- Ni₂Pt₇Cu₅W₂ (I4̄2m): DFT (PBEsol) unit cell volume (32 atoms) 429.6 Å³
- NbTa₅ (P4/mmm): DFT (LDA) unit cell volume (6 atoms) 104.0 Å³
- K2AgCl (Cmcm): MACE-MPA-0 (machine-learned potential) unit cell volume 564.9 Å³, number of formula units Z 4
- PtAuZn (P2/m): DFT (r2SCAN) unit cell volume 92.40 Å³, number of formula units Z 2
- ZrSi₃O₈ (C2): MACE-MPA-0 (machine-learned potential) unit cell volume (24 atoms) 437.6 Å³
- AgHoSe₂ (R3̄m): DFT (r2SCAN) unit cell volume (hexagonal axes, Z = 3) 360.0 Å³, volume per atom 30.00 Å³
- Al₂CdZn₂ (I4/mmm): DFT (PBEsol) unit cell volume 177.7 Å³, number of atoms in the cell 10, volume per atom 17.77 Å³
- CaIn2Sb (P4/mmm): hybrid DFT (HSE06) unit cell volume (Z = 1) 109.2 Å³
- Mg2NF (I41/amd): DFT (r2SCAN) unit cell volume 175.0 Å³, number of formula units Z 4, volume per atom 10.94 Å³
- Ga₃InBa (I4̄m2): AM05 unit cell volume 235.5 Å³, number of atoms in the cell 10
- La2Fe2Si2N (C2/m): DFT (r2SCAN) unit cell volume (Z = 2) 254.5 Å³, volume per atom 18.18 Å³
- YB₁₂ (Fm3̄m): DFT (PBE) unit cell volume (Z = 4) 421.2 Å³
- BeRh₂ (I4/mmm): DFT (r2SCAN) unit cell volume 69.78 Å³, number of formula units Z 2, volume per atom 11.63 Å³
- AlVO4 (Cmcm): hybrid DFT (HSE06) unit cell volume 258.5 Å³, number of atoms in the cell 24
- TlCuTiSe3 (P21/m): PET-OMAD-S (machine-learned potential) unit cell volume (Z = 2) 263.2 Å³
- HfRb₂Cl₄Br₂ (C2/m): hybrid DFT (HSE06) unit cell volume (18 atoms) 586.2 Å³, volume per atom 32.57 Å³